Simulation summary

rVV10 gives MgMoO4 (space group C2/c, #15) a unit cell volume of 289.7 Å³ and a number of formula units Z of 4. DFT-r2SCAN predicts that NbTc (space group Pm-3m, #221) has a unit cell volume of 32.02 Å³ and a number of atoms in the cell of 2. DFT-r2SCAN predicts that LaPt4B4 (space group P4_2/n, #86) has a unit cell volume of 249.3 Å³, a number of formula units Z of 2 and a volume per atom of 13.85 Å³. r2SCAN+rVV10 predicts that SrGaSbO (space group Pnma, #62) has a unit cell volume (Z = 4) of 394.4 Å³.